Simulation summary

Sr3MnAs3 (space group Pnma) by r2SCAN+rVV10 → site moments (Mn) 3.94 μB
Co2Ni7Pt2 (space group C2/m) by r2SCAN meta-GGA → site moments (Co) 2.05 μB, site moments (Pt) 0.33 μB